Ca2Mg3In (R-3m) by DFT (r2SCAN) → resistivity times mean free path along worst axis 16.3 ×10⁻¹⁶ Ω m²
CaAl₁₂ (I4/mmm) by DFT (r2SCAN) → resistivity times mean free path along worst axis 9.35 ×10⁻¹⁶ Ω m²
Ca₃PtAl₃Ge₂ (P6̄2m) by DFT (r2SCAN) → resistivity times mean free path along worst axis 31.4 ×10⁻¹⁶ Ω m²
Zr₆FeAl₂ (P6̄2m) by DFT (r2SCAN) → resistivity times mean free path along worst axis 43.0 ×10⁻¹⁶ Ω m²
Yb3Co2H12 (P-3m1) by DFT (r2SCAN) → resistivity times mean free path along worst axis 102 ×10⁻¹⁶ Ω m², spin polarisation of current 60 %
W₃Rh₂Ir₃ (Immm) by DFT (r2SCAN) → resistivity times mean free path along worst axis 18.5 ×10⁻¹⁶ Ω m²
Ni₅ZnAl₄ (P4/mmm) by DFT (r2SCAN) → resistivity times mean free path along worst axis 9.35 ×10⁻¹⁶ Ω m²
Hf₃Ti₃NiSb₂ (P6̄2m) by DFT (r2SCAN) → resistivity times mean free path along worst axis 51.9 ×10⁻¹⁶ Ω m²
Mg3Rh2Zn4 (C2/m) by DFT (r2SCAN) → resistivity times mean free path along worst axis 15.9 ×10⁻¹⁶ Ω m²
Sc₄PdPt₃ (P4/mmm) by DFT (r2SCAN) → resistivity times mean free path along worst axis 9.02 ×10⁻¹⁶ Ω m²
Ca5Rh2Au2 (Cmce) by DFT (r2SCAN) → resistivity times mean free path along worst axis 36.6 ×10⁻¹⁶ Ω m²